DFT results

Formula & Space group & Method & Volume [Å³/atom] \\
\hline
Ag$_2$OF & Pbam & r2SCAN meta-GGA & 14.0 \\
InGa$_6$Sb$_7$ & R3m & DFT (PBEsol) & 29.4 \\
CeCs3F9K2 & P-3m1 & r2SCAN meta-GGA & 23.0 \\
HfPtGe$_2$ & P4/nmm & PET-OMat-S (machine-learned potential) & 17.4 \\